Computed values

Compound; Symmetry; Theory; Result
Mn2GeTe2F2; P-4m2; r2SCAN; distance to the next valence band of its spin 0.27 eV
RuMgLi2O4; P2/m; r2SCAN; distance to the next valence band of its spin 0.61 eV
Ba5Sb2AsO; Cmc21; r2SCAN+rVV10; distance to the next valence band of its spin 0.00 eV
Ca2SnRuO6; P21/c; r2SCAN; distance to the next valence band of its spin 0.54 eV
FeTi3Sn2P6O24; P1; r2SCAN+U; "distance to the next valence band of its spin 1.93 eV; distance to the valence top of the other spin 1.53 eV"
CmZnPO; R-3m; r2SCAN; distance to the next valence band of its spin 0.00 eV
FeAgCl5; C2/c; r2SCAN+U+rVV10; distance to the next valence band of its spin 0.14 eV
Cr2Na3P3S12; P2_1/c; r2SCAN; distance to the next valence band of its spin 0.00 eV
MnTlIBr2; P2_1/m; r2SCAN+U+rVV10; distance to the next valence band of its spin 0.02 eV
CoTe2O5; Pnma; r2SCAN+U; distance to the next valence band of its spin 0.00 eV
copper(II) hexafluorotitanate (CuTiF6); P-1; r2SCAN; distance to the next valence band of its spin 0.81 eV
potassium copper phosphate (KCuPO4); Pbca; r2SCAN; distance to the next valence band of its spin 0.00 eV
FeLa4O8; Cmmm; r2SCAN+U; distance to the next valence band of its spin 0.01 eV
NpLi2Cs2Te4; C2/m; r2SCAN+rVV10; distance to the next valence band of its spin 0.09 eV
Nd5Co2O12; P1; r2SCAN+U; distance to the next valence band of its spin 0.09 eV
AlAgKF6; C2; r2SCAN; "distance to the next valence band of its spin 1.04 eV; distance to the valence top of the other spin 0.33 eV"
NpPdCl6; C2/m; r2SCAN+rVV10; distance to the next valence band of its spin 0.06 eV
Rb4EuBr6; R-3c; r2SCAN+rVV10; distance to the next valence band of its spin 0.00 eV
CsFePO4·6H2O; Imm2; r2SCAN+U; "distance to the next valence band of its spin 1.99 eV; distance to the valence top of the other spin 1.51 eV"
cubic TcSrO3; -; r2SCAN; distance to the next valence band of its spin 0.00 eV
NpCu2Li2S4; C2/m; r2SCAN; distance to the next valence band of its spin 0.23 eV
NpMnTlCl6; P-31c; r2SCAN+U+rVV10; "distance to the next valence band of its spin 0.00 eV; distance to the valence top of the other spin 1.44 eV"
FeMn2BaH8; P-3; r2SCAN; distance to the next valence band of its spin 0.03 eV
Rb2CaVCl6; Fm-3m; r2SCAN+U+rVV10; distance to the next valence band of its spin 0.03 eV
IrGdBa3O6; R-3c; r2SCAN; distance to the next valence band of its spin 0.00 eV
Cr2MnAg2Se6; C2/m; r2SCAN; distance to the next valence band of its spin 0.07 eV
MnBa2As2; Ibam; r2SCAN+rVV10; distance to the next valence band of its spin 0.02 eV
BaCo3V2O8(OH)2; R-3m; r2SCAN+U; distance to the next valence band of its spin 0.01 eV
SnIn2MnO6; R-3; r2SCAN+U; distance to the next valence band of its spin 0.00 eV
BaEuO2H2Cl2; P3m1; r2SCAN; distance to the next valence band of its spin 0.03 eV
Ni2CoV3(PO4)6; P1; r2SCAN+U; "distance to the next valence band of its spin 0.22 eV; distance to the valence top of the other spin 0.59 eV"
CaMg6MnO8; P4/mmm; r2SCAN+U; distance to the next valence band of its spin 0.41 eV